[DFT (PBEsol)] GeSiCSn [R3m]: unit cell volume (hexagonal axes) = 221.3 Å³, number of formula units Z = 3
[r2SCAN meta-GGA] triclinic Cu₅O₁₀P₂ [P1̄, no. 2]: unit cell volume (Z = 1) = 193.8 Å³, volume per atom = 11.40 Å³